Ag32Cu15Ge2O64P15 (P1) by r2SCAN meta-GGA => smallest energy separation to the next band among states near the valence band maximum 0.03 eV, abs(Ev↑ − Ev↓) 0.00 eV